Calculated properties

## Te(10$\bar{1}$0) (P3$_1$21)/MgAl$_2$Se$_4$(0001) (R$\bar{3}$m)
r2SCAN+rVV10 with HSE06 band edges results
valence band step from MgAl$_2$Se$_4$ to Te: 0.81 eV
conduction band step from MgAl$_2$Se$_4$ to Te: -0.74 eV

## (010) orthorhombic Cu$_2$CdSiS$_4$ surface (space group Pmn2$_1$, no. 31), outermost layer 2 S, subsurface 2 Cu, from the bulk band edges
DFT-r2SCAN results
surface ionisation energy: 5.21 eV

## trigonal Sr$_2$CdO$_3$ (space group P$\bar{3}$m1, no. 164)
r2SCAN+rVV10 results
shear modulus: 49 GPa
E: 128 GPa

## monoclinic Zn$_3$TeSe$_2$ (space group Cc, no. 9), T/K = 300
r2SCAN+rVV10 results
intragranular κ$_{lat}$ along the a axis (grain size 100 nm): 5.3 W/mK
κ$_L$ along b in a single 100 nm grain: 4.8 W/mK
lattice thermal conductivity κ$_L$ of an individual 100 nm crystallite along the c axis: 5.4 W/mK

## orthorhombic Na$_5$NbS$_4$Cl$_2$ (space group Amm2, no. 38)
r2SCAN+rVV10 results
nearest-neighbour Nb–S distance: 2.28 angstrom
nearest-neighbour Na–Cl distance: 2.62 angstrom

## monoclinic Cr$_6$C$_3$N (space group C2/m, no. 12)
DFT-r2SCAN results
shear modulus: 136 GPa
E: 327 GPa
transverse contraction ratio: 0.20
density: 6.42 g/cm3
incompressibility K: 182 GPa
universal elastic anisotropy index: 0.69

## trigonal NbSeS (space group P3m1, no. 156), periodic 3/3 multilayer
rev-vdW-DF2 results
N(E) within ~0.4 eV of E$_F$: 0.537 states/eV per atom

## orthorhombic HfMoGe$_2$ (space group Imm2, no. 44)
MS-PBEl results
mean atomic volume: 17.9 Å³ per atom

## orthorhombic CaMg$_5$Rh$_6$ (space group Immm, no. 71)
DFT-r2SCAN results
per-atom electron population of the occupied Rh(4d) states: 8.9
occupied Rh 4d band center relative to the Fermi level: -1.69 eV

## tetragonal Nb$_2$Ir$_2$GaSb (space group I$\bar{4}$2d, no. 122), Ga vacancy defect
r2SCAN with HSE06 band edges results
zero-phonon line (ZPL) for electron capture at q = +2: 0.60 eV
structural relaxation energy after a defect of charge +2 captures an electron: 0.08 eV
peak photon energy emitted if electron capture by the +2 charge state is radiative: 0.52 eV
emission linewidth at room temperature for electron capture by the +2 charge state: 0.15 eV

## triclinic MoW$_3$O$_{12}$ (space group P1, no. 1)
DFT-PBEsol results
mean atomic volume: 13.6 Å³ per atom

## tetragonal ErSF (space group P4/nmm, no. 129), T/K = 600
DFT-r2SCAN results
frequency at 50% cumulative lattice thermal conductivity: 68 cm^-1
frequency at 90% cumulative lattice thermal conductivity: 247 cm^-1

## orthorhombic BaLaCuSe$_3$ (space group Cmcm, no. 63)
r2SCAN+rVV10 shifted to the HSE06 gap results
calculated excess of the optical onset over the energy gap: 0.51 eV
direct-transition absorption onset at α = 10 × 10⁴ cm⁻¹: 3.46 eV
589 nm absorption coefficient due to k-conserving transitions: 0.00 per μm
photovoltaic efficiency limit of a 0.5 μm film from direct optical transitions: 9.9 %

## tetragonal NaZnP (space group P4/nmm, no. 129), Zn self-interstitial
r2SCAN with HSE06 band edges results
remark: further charges may be stable
zero-phonon transition energy for hole capture by the q = 0 defect: 0.92 eV
relaxation energy for hole capture in charge state 0: 0.26 eV
mean phonon energy of the q → q + 1 hole-capture transition with q = 0: 27 meV
lower bound on the Huang–Rhys factor S for hole capture in charge state 0: 9.3
ΔE$_b$ (classical, nonradiative hole capture, q = 0): 0.43 eV
emission peak energy for radiative hole capture in charge state 0: 0.66 eV

## cubic CrZn$_{12}$ (space group Im$\bar{3}$, no. 204)
DFT-r2SCAN results
remark: not the ground state
mean atomic volume: 15.0 Å³ per atom

## hexagonal CaPt$_2$Al$_3$ (space group P6/mmm, no. 191)
DFT-r2SCAN results
DOS(E$_F$) (with SOC): 0.37 per eV per atom
cohesive energy with SOC: 4.85 eV per atom